crystal & space group & system & method & remark & result & experimental value \\
\hline
orthorhombic BaNd₂S₄ & Pnma & - & r2SCAN meta-GGA & - & density 4.75 g/cc; energy relative to the most stable decomposition products -33 meV atom⁻¹ & density = 4.83 g/cm³ (CaFe2O4 type, X-ray density) \\
amorphous Ga9Se81Te10 & - & - & r²SCAN+rVV10 & a learned potential made the glass & density 4.520 g/cc; E 14.576 GPa; mean coordination number (MCN) 2.277; mean bond length 2.429 Å; energy of formation -0.057 eV atom⁻¹ & - \\
tetragonal Hf₃TaRu₄ & P4/mmm & - & r2SCAN meta-GGA & - & density 14.07 g/cc; energy relative to the most stable decomposition products 22 meV atom⁻¹; cohesive energy (E_coh) 7.26 eV atom⁻¹; Fermi-level density of states 0.45 per eV per atom & - \\
amorphous Ge27Si17As13Te43 & - & - & a learned potential & - & density 4.769 g/cc; number density of atoms 32.273 atoms/nm³; average CN 3.048 & - \\
monoclinic MgTi₃O₄ & C2/m & - & r²SCAN+U & - & density 4.46 g/cc; energy relative to the most stable decomposition products 81 meV atom⁻¹ & - \\
Na4MoSe5 & P1 & - & r2SCAN meta-GGA & - & density 3.69 g/cc; energy relative to the most stable decomposition products 50 meV atom⁻¹; cohesive energy (E_coh) 3.21 eV atom⁻¹ & - \\
amorphous Al40Y21Si20Hf19 oxynitride with 14% N & - & - & r²SCAN+rVV10 & a learned potential made the glass & density 4.904 g/cc; E 130.568 GPa; mean number of nearest neighbours around a cation 5.082; mean bond length 1.993 Å; energy of formation -3.102 eV atom⁻¹ & - \\
orthorhombic HfMn₂AsP & Pmmn & 2/2 SL & r2SCAN meta-GGA & - & density 9.481 g/cc; nearest-neighbor distance averaged over all atoms 2.335 Å; lattice parameter along the a axis 3.879 Å; b-axis lattice constant 9.100 Å; c 7.825 Å; average nearest-neighbor distance around P (CN = 5) 2.226 Å & - \\